Calculated properties

Compound; Space group; Method; Result
NiS₂; Fd-3m, #227; r²SCAN+rVV10; "cell volume 813.6 Å³; number of formula units Z 16"
wurtzite InP; P6₃mc, #186; PBE; "unit cell volume 105.8 Å³; number of atoms in the cell 4; volume per atom 26.44 Å³"
Y₃Se₃S; I4₁32, #214; r2SCAN; "unit-cell volume (56 atoms) 1468 Å³; volume per atom 26.21 Å³"
K₂TiBr₆; P2₁/c, #14; r²SCAN+rVV10; "cell volume V (Z = 2) 544.3 Å³; volume per atom 30.24 Å³"
CaGaSnH; P3m1; LAK; "cell volume V 85.66 Å³; number of atoms in the cell 4; volume per atom 21.41 Å³"
TiTaCd₂; P4/mmm, #123; MACE-MPA-0 (machine-learned potential); "cell volume (Z = 1) 74.66 Å³; volume per atom 18.67 Å³"
Tl₂BaPaSe₄; P2/m, #10; r²SCAN+rVV10; "unit cell volume 258.1 Å³; number of formula units Z 1"
Ag₃AuSe₂; R-3m, #166; PBEsol; unit cell volume (hexagonal axes, 18 atoms) 506.5 Å³
olivine-type Mg₂SnSe₄; -; r²SCAN+rVV10; volume of the conventional unit cell (28 atoms) 698.9 Å³
Mn2CoZnF8; P2/m; LDA+U; "cell volume 136.3 Å³; number of formula units Z 1"
LiGaZrSn₂Ta₂O₁₃; C222₁, #20; HSE06; unit cell volume (Z = 4) 897.6 Å³
AgPd₅Al₄; P4/mmm, #123; LDA; "volume of the conventional unit cell (10 atoms) 140.3 Å³; volume per atom 14.03 Å³"